First-principles data

When BaCu2Si2O7 in Pnma is calculated with r2SCAN+U, the mean-field critical temperature is 80 K, the Curie–Weiss θ is -83 K, the magnon bandwidth is 42 meV, the maximum magnon velocity v_max is 18 km/s and the slowest magnon speed is 1.2 km/s.